Simulation summary

- Mg$_{2}$CoCr$_{3}$S$_{8}$ (R$\bar{3}$m): r²SCAN Neel temperature 79 K, mean field temperature 145 K, Curie Weiss temperature 114 K, magnon bandwidth 43 meV, fastest magnon speed 2.4 km/s
- GeVMoO$_{6}$ (Pc): r2SCAN+U Neel temperature 146 K, mean field temperature 242 K, Curie Weiss temperature 28 K, magnon bandwidth 148 meV, fastest magnon speed 18 km/s, slowest magnon speed 12 km/s
- Ba$_{3}$CaLa$_{2}$Cu$_{6}$O$_{13}$ (Cm): r²SCAN Neel temperature 196 K, mean field temperature 353 K, Curie Weiss temperature -303 K, magnon bandwidth 420 meV, fastest magnon speed 110 km/s, slowest magnon speed 23 km/s
- Ba2Nb3WO12 (R-3m): r2SCAN+U Neel temperature 5.5 K, mean field temperature 7.5 K, Curie Weiss temperature -7.5 K, magnon bandwidth 3.9 meV, fastest magnon speed 3.5 km/s, slowest magnon speed 1.8 km/s